Ru5Pt (P-62m) by r2SCAN -> Ru–Ru nearest-neighbor distance 2.65 Å, shortest Ru–Pt bond length 2.68 Å